DFT results

DFT (r2SCAN) run on Ga4 O7 Sr1 [Pmn2_1, #31] finished: incompressibility = 37 GPa
DFT (r2SCAN) run on germanium dioxide [C2/c, #15] finished: energy above the convex hull = 89 meV atom⁻¹, energy of cohesion = 4.92 eV/atom, mass density = 4.41 g cm⁻³; vs experimental value: GeO2 (phase not stated): density 4.28 g/cm³; GeO2 (rutile, P42/mnm): cohesive energy 340.9 kcal/mol
DFT (r2SCAN) run on Ce1 Mn1 Si1 [P4/nmm, #129] finished: atomic volume = 21.0 Å3/atom
DFT (r2SCAN) run on Cd2 Mg1 O3 [Cmc2_1, #36] finished: electron effective mass m* = 0.25 m₀
DFT (r2SCAN) run on Mg1 Mn1 S4 Ti1 [Imma, #74] finished: mean Bader charge on magnesium atoms = 1.68 e, mean Bader charge on manganese atoms = 1.33 e, mean Bader charge on titanium atoms = 1.88 e, mean Bader charge on sulfur atoms = -1.22 e
DFT (r2SCAN) run on In5AlP3As3 [P3m1] finished: directionally averaged hole effective mass (harmonic mean) = 0.150 m₀
DFT (r2SCAN) run on Mn2GaC MAX phase [P6_3/mmc, #194] finished: real relative permittivity (n² − k²) at 633 nm = 9.4, imaginary part of the relative permittivity at 633 nm = 27
TM run on La1 O8 V2 Y1 [I-4m2, #119], at 9 GPa finished: atomic volume = 13.4 Å3/atom
DFT (r2SCAN) run on Sr3Mn2Sn7 [Cmmm] finished: Sr 4d partial density of states at the Fermi level per eV per Sr atom = 0.22, Mn 3d partial density of states at the Fermi level per eV per Mn atom = 0.42, Sn 5s partial density of states at the Fermi level per eV per Sn atom = 0.045, Sn 5p partial density of states at the Fermi level per eV per Sn atom = 0.33
DFT (r2SCAN) run on Cu6SnWS8 [F-43m] finished: powder d_eff = 11.3 pm/V, max. d_SHG (all polarizations parallel) = 15.4 pm/V, refractive index = 2.709, Miller's ratio = 0.044 pm/V
r2SCAN+rVV10 run on 3R-molybdenum ditelluride, point defect Va_Te⁰, site 3a at 0 0 0.25, Te-rich finished: E_f (unrelaxed) = 3.10 eV, net magnetic moment change Δμ = 0.0 μB
DFT (r2SCAN) run on Bi1 N2 Sc4 Sn1 [P-6m2, #187] finished: EFG tensor eigenvalue V_zz for Sn = -37.4 ×10²¹ V/m², Sn-site field-gradient asymmetry parameter = 0.00, EFG tensor eigenvalue V_zz for Bi = -66.9 ×10²¹ V/m², Bi-site field-gradient asymmetry parameter = 0.00, Bi quadrupolar coupling constant C_Q (absolute value) = 683 MHz, highest nuclear quadrupole resonance frequency of bismuth = 114 MHz
DFT (r2SCAN) run on Cs1 Cu2 F7 Tl2 [Immm, #71] finished: energy above the convex hull = 41 meV atom⁻¹, energy of cohesion = 3.62 eV/atom, mass density = 6.82 g cm⁻³, formation energy with SOC = -2.022 eV/atom
DFT (r2SCAN) run on TiNiAl [Amm2] finished: saturation magnetization = 0.25 T, spin polarization at the Fermi level = 11 %
DFT (r2SCAN) run on Cu1 F6 Re1 [P-1, #2] finished: electron effective mass m* = 4.80 m₀
r2SCAN shifted to the HSE06 gap run on Li2 Mn1 S4 Sn1 [Pc, #7] finished: n (λ = 589 nm, E nearly ⊥ ab) = 2.22, index of refraction along b at a wavelength of 589 nm = 2.26, n(589 nm) at 5° from the a axis = 2.27
r2SCAN+rVV10 run on Ba1 Bi1 Cl6 Li1 [P312, #149] finished: calculated smallest valence-to-conduction band separation at the same k-point = 4.35 eV, calculated SOC-corrected band gap = 3.17 eV
r2SCAN+rVV10 with HSE06 band edges run on Hg2 Rb2 Sn1 Te4 [C2/m, #12], point defect Hg_Sn, in the growth that favours it most finished: formation energy with the Fermi level at midgap = 0.24 eV
DFT (LDA) run on B2 Ni1 Y1 [Amm2, #38], at 6 GPa finished: minimum optical phonon frequency ω_min at the Γ point (imaginary modes negative) = 160.2 cm⁻¹
DFT (r2SCAN) run on Sr3Cu2In3 [C2/m] finished: shear modulus G = 17.8 GPa, elastic modulus = 45.8 GPa, Poisson's coefficient ν = 0.29, mass density = 5.42 g cm⁻³, B = 35.1 GPa, A_U = 2.2
DFT (LDA) run on Cl4 Cs1 In1 Rb2 [P2/m, #10] finished: electron effective mass m* = 0.61 m₀
r2SCAN+rVV10 with HSE06 band edges run on InOBr/PdSe2 bilayer (remark: this method failed a lab check: barrier for holes) finished: valence band offset (PdSe2 relative to InOBr) = 2.00 eV
DFT (r2SCAN) run on C1 Sn7 [Amm2, #38] finished: minimum optical phonon frequency ω_min at the Γ point (imaginary modes negative) = 26.53 cm⁻¹
DFT (r2SCAN) run on Ru1 Si1 Ti1 [Pnma, #62], -1.5% biaxial strain in the (001) plane finished: a-axis lattice constant = 6.030 Å, lattice parameter b = 3.918 Å, unit-cell parameter c = 7.248 Å, mass density = 6.867 g cm⁻³, mean NN distance = 2.480 Å, minimum first-shell distance around Ru = 2.378 Å